Simulation summary

Task: estimate the PET-OMat-S (machine-learned potential) result for HfZrIn [P4/nmm] (-3.6% biaxial strain in the (110) plane).
Answer: min. optical phonon freq. at Γ (imag. as negative) 65.34 cm-1

Q: What does SevenNet-l3i5 (machine-learned potential) give for InAl5As3P3 [P3m1]?
A: The min. optical phonon freq. at Γ (imag. as negative) is 36.34 cm-1.

Q: What does r2SCAN give for TiIr<sub>7</sub> [Fm-3m] (+1% biaxial strain in the (001) plane)?
A: The min. optical phonon freq. at Γ (imag. as negative) is 98.17 cm-1.

Q: What does HSE06+D3 give for LaBrI2 [Cmcm] (-3% biaxial strain in the (010) plane)?
A: The min. optical phonon freq. at Γ (imag. as negative) is 47.48 cm-1.

Q: What does r2SCAN+D3(BJ) give for zinc indium telluride [R3m]?
A: The min. optical phonon freq. at Γ (imag. as negative) is 19.62 cm-1.

Q: What does HSE06 give for Sr<sub>4</sub>Zn [I4/mmm]?
A: The min. optical phonon freq. at Γ (imag. as negative) is 42.00 cm-1.

Task: estimate the PET-MAD-S 1.6 (machine-learned potential) result for Mg2Y2Cu2As3P [Cm].
Answer: min. optical phonon freq. at Γ (imag. as negative) 58.06 cm-1

Q: What does vdW-DF-cx give for YSH [P6<sub>3</sub>/mmc] (+2% biaxial strain in the (11-20) plane)?
A: The min. optical phonon freq. at Γ (imag. as negative) is 121.0 cm-1.

Q: What does SevenNet-l3i5 (machine-learned potential) give for Sc<sub>2</sub>Co<sub>3</sub>Ir [R-3m]?
A: The min. optical phonon freq. at Γ (imag. as negative) is 71.97 cm-1.

Task: estimate the r2SCAN result for SrCaIr<sub>4</sub>Ge<sub>4</sub> [Cmmm] (+1% biaxial strain in the (001) plane).
Answer: min. optical phonon freq. at Γ (imag. as negative) 76.21 cm-1

Q: What does MACE-MPA-0 (machine-learned potential) give for Nb5In11 [P4mm]?
A: The min. optical phonon freq. at Γ (imag. as negative) is 24.40 cm-1.

Q: What does r2SCAN give for Na<sub>2</sub>CuAsTe<sub>4</sub> [I-42m]?
A: The min. optical phonon freq. at Γ (imag. as negative) is 34.59 cm-1.

In experiments on As2O3 (claudetite), the refractive index is 1.92 (at 589 nm, anisotropic crystal).
Task: estimate the r2SCAN result for arsenic trioxide [Fdd2].
Answer: min. optical phonon freq. at Γ (imag. as negative) 42.92 cm-1, mean high-frequency relative permittivity 3.179 and orientationally averaged refractive index in the long-wavelength limit 1.783

Q: What does HISS give for Sc<sub>2</sub>HfPt<sub>3</sub> [Immm]?
A: The min. optical phonon freq. at Γ (imag. as negative) is 64.86 cm-1.

Q: What does r2SCAN give for LaCo<sub>2</sub>Ga<sub>2</sub> [I4/mmm]?
A: The min. optical phonon freq. at Γ (imag. as negative) is 97.38 cm-1.

Task: estimate the HISS result for Y<sub>2</sub>RuCo<sub>3</sub> [R-3m].
Answer: min. optical phonon freq. at Γ (imag. as negative) 108.1 cm-1

Q: What does r2SCAN+D3(BJ) give for 1T-niobium diselenide [P-3m1] (-0.75% uniaxial strain along [1-100])?
A: The min. optical phonon freq. at Γ (imag. as negative) is 151.9 cm-1.

Task: estimate the PBEsol result for Au<sub>3</sub>Pd<sub>2</sub>In [P-6m2].
Answer: min. optical phonon freq. at Γ (imag. as negative) 38.13 cm-1, ab-plane electron-phonon resistivity at 300 K 6.091 μΩ-cm, phonon contribution to the c-axis resistivity at 300 K 7.997 μΩ-cm, electron-phonon coupling strength λ 0.238 and average distance an electron travels between collisions at 300 K 18.11 nm

Q: What does PBEsol give for Cs2PtF2Br2 [Pmm2]?
A: The min. optical phonon freq. at Γ (imag. as negative) is 45.45 cm-1, the mean high-frequency relative permittivity is 2.891 and the orientationally averaged refractive index in the long-wavelength limit is 1.700.

Task: estimate the PET-MAD-S 1.6+D3(BJ) (machine-learned potential) result for C3BrN [P21/m] (at 1 GPa).
Answer: min. optical phonon freq. at Γ (imag. as negative) 31.23 cm-1

Task: estimate the vdW-DF3-opt1 result for hcp Al [P63/mmc] (+0.8% uniaxial strain along [0001]).
Answer: min. optical phonon freq. at Γ (imag. as negative) 129.4 cm-1

Task: estimate the r2SCAN+D3(BJ) result for chalcopyrite copper aluminum diselenide.
Answer: min. optical phonon freq. at Γ (imag. as negative) 63.37 cm-1, average lattice thermal conductivity at 300 K 6.465 W/m·K, κ<sub>L</sub> perpendicular to c at 300 K 6.293 W/m·K, c-axis lattice thermal conductivity at 300 K 6.811 W/m·K and isotropic average of the lattice thermal conductivity tensor at 300 K in the absence of isotopic disorder 6.533 W/m·K

Task: estimate the r2SCAN result for SnCd<sub>5</sub>S<sub>2</sub>Te<sub>4</sub> [Cm] (on the lattice of SnGe5S2Te4).
Answer: min. optical phonon freq. at Γ (imag. as negative) 21.67 cm-1

Task: estimate the HSE06 result for SrCaCo<sub>4</sub>Ge<sub>4</sub> [Cmmm].
Answer: min. optical phonon freq. at Γ (imag. as negative) 118.4 cm-1